Simulation summary

| compound | symmetry | system | functional | average volume per atom [Å3/atom] |
|---|---|---|---|---|
| K<sub>3</sub>Ag<sub>3</sub>SbAs | R3m, No. 160 | at 1.5 GPa | r2SCAN+SOC | 27.8 |